Computed values

At the r2SCAN with HSE06 band edges level, a Ca-on-Ba antisite defect (Ca(Ba)) in monoclinic B2 Ba2 Ca1 O6 (C2/m) shows a zero-phonon energy for electron capture at a centre of charge +1 of 4.94 eV, a Franck–Condon shift for electron capture at charge +1 of 1.22 eV, an avg. phonon energy (e⁻ capture at q = +1) of 78 meV, a HR factor S, lower limit (e⁻ capture, charge state +1) of 15.6, a classical CC-diagram barrier to nonradiative electron trapping by a defect of charge +1 of 2.82 eV and an emission maximum assuming radiative electron capture by a center of charge +1 of 3.72 eV. At the r2SCAN+rVV10 with HSE06 band edges level, N on the Se site (N(Se)) in gamma-Sr2GeSe4 (on the 4b lattice site at 0.25, 0.08, 0.81) shows a zero-phonon energy for electron capture at a centre of charge 0 of 1.86 eV, a Franck–Condon shift for electron capture at charge 0 of 0.57 eV, an avg. phonon energy (e⁻ capture at q = 0) of 25 meV, a HR factor S, lower limit (e⁻ capture, charge state 0) of 22.5, a classical CC-diagram barrier to nonradiative electron trapping by a defect of charge 0 of 0.74 eV and an emission maximum assuming radiative electron capture by a center of charge 0 of 1.29 eV. According to r2SCAN+rVV10 with HSE06 band edges, a Na vacancy (V(Na)) in tetragonal Na1 Rb1 S1 (P4/nmm) (remark: further charges may be stable) has a zero-phonon energy for electron capture at a centre of charge 0 of 2.48 eV, a Franck–Condon shift for electron capture at charge 0 of 0.52 eV, an avg. phonon energy (e⁻ capture at q = 0) of 22 meV, a HR factor S, lower limit (e⁻ capture, charge state 0) of 23.6, a classical CC-diagram barrier to nonradiative electron trapping by a defect of charge 0 of 1.87 eV and an emission maximum assuming radiative electron capture by a center of charge 0 of 1.96 eV. At the r2SCAN with HSE06 band edges level, a Ti-on-Sc antisite defect (Ti(Sc)) in rhombohedral Ca1 O6 Sc2 Ti1 (R3) (at (0, 0, 0.22), Wyckoff 3a) (remark: further charges may be stable) shows a zero-phonon line for hole capture in charge state 0 of 4.21 eV, a relaxation energy for hole capture in charge state 0 of 0.69 eV, an average phonon energy for hole capture in charge state 0 of 76 meV, a lower-bound Huang-Rhys factor for capture of a hole by the defect with charge 0 of 9.1, a classical energy barrier for hole capture by multiphonon emission at charge 0 of 4.52 eV and a PL peak position for radiative hole capture by the 0 charge state of 3.52 eV.